C6H6O4 (space group P2_1) | SevenNet-0+D3(BJ) (machine-learned potential) | volume of the conventional unit cell (32 atoms): 305.1 Å³
bismuth niobium oxide (Bi2Nb4O13) (space group Cmc2_1) | r2SCAN+rVV10 | volume of the conventional unit cell (Z = 4): 945.4 Å³
hafnium vanadium oxide (Hf3VO8) (space group P-4m2) | DFT-PBEsol | volume of the conventional unit cell: 125.8 Å³ | number of atoms in the cell: 12
Ba3Ca2Bi3 (space group P-4m2) | MACE-MPA-0 (machine-learned potential) | volume of the conventional unit cell: 334.8 Å³ | number of formula units Z: 1
Sr2(C2O4)(O2) (space group Cmmm) | DFT-r2SCAN | volume of the conventional unit cell (20 atoms): 294.2 Å³
In5NP2As2 (space group R3m) | DFT-PBEsol | volume of the conventional unit cell (hexagonal axes, Z = 3): 731.6 Å³
tetragonal Fe2B (space group I4/mcm) | DFT-PBE | volume of the conventional unit cell: 108.0 Å³ | number of formula units Z: 4
BaLaFeRuO6 (space group I-4) | SevenNet-0 (machine-learned potential) | volume of the conventional unit cell: 259.7 Å³ | number of atoms in the cell: 20
Al2PAs (space group P-4m2) | PET-OMAD-S+D3(BJ) (machine-learned potential) | volume of the conventional unit cell: 84.23 Å³ | number of formula units Z: 1
tin lead silicide (Sn2PbSi) (space group P3m1) | DFT-r2SCAN | volume of the conventional unit cell: 260.4 Å³ | number of formula units Z: 2
titanium oxide (TiO2) (space group P3_121) | AM05+U | volume of the conventional unit cell (9 atoms): 183.8 Å³
lanthanum cobalt silicide (LaCoSi) (space group P4/nmm) | DFT-r2SCAN | volume of the conventional unit cell: 121.4 Å³ | number of formula units Z: 2
Ga3Al2P2As3 (space group Imm2) | PET-MAD-S 1.6 (machine-learned potential) | volume of the conventional unit cell (20 atoms): 436.4 Å³
barium oxide (Ba4O3) (space group P-43m) | DFT (LDA) | volume of the conventional unit cell: 206.9 Å³ | number of formula units Z: 1
intermetallic Ca2ZnNiRu (space group Cm) | DFT-HSE06 | volume of the conventional unit cell: 204.5 Å³ | number of formula units Z: 2
SnSi3C4 (space group Amm2) | PET-MAD-S 1.6 (machine-learned potential) | volume of the conventional unit cell: 187.9 Å³ | number of atoms in the cell: 16
SrZn2OS2 (space group Imm2) | DFT-HSE06 | volume of the conventional unit cell: 235.2 Å³ | number of formula units Z: 2
calcium mercury cadmium fluoride (CaHgCdF6) (space group P-6) | r2SCAN+rVV10 | volume of the conventional unit cell (9 atoms): 108.4 Å³ | volume per atom: 12.04 Å³
Mo2AsP (space group P-6m2) | DFT-r2SCAN | volume of the conventional unit cell (4 atoms): 61.02 Å³
Au2BiSbS4 (space group Cc) | DFT-PBE | volume of the conventional unit cell: 1087 Å³ | number of atoms in the cell: 32 | volume per atom: 33.98 Å³
intermetallic Y2PtGa3 (space group Cm) | PET-OMAD-S (machine-learned potential) | volume of the conventional unit cell: 232.2 Å³ | number of formula units Z: 2
SbNbO4 (space group Cmc2_1) | r2SCAN+rVV10 | volume of the conventional unit cell (Z = 4): 327.6 Å³ | volume per atom: 13.65 Å³
Sc2Au2CuZnAl2 (space group P-4m2) | GAM | volume of the conventional unit cell (8 atoms): 136.7 Å³
CsGe2I5 (space group Cmm2) | vdW-DF-cx | volume of the conventional unit cell (Z = 2): 623.8 Å³ | volume per atom: 38.99 Å³